* BiPSe4 in C2/c: r2SCAN+rVV10 effective electron mass at 9° to the [10−1] direction 0.22 m₀, effective electron mass at 9° to the [101] direction 0.99 m₀, b-axis electron effective mass 2.2 m₀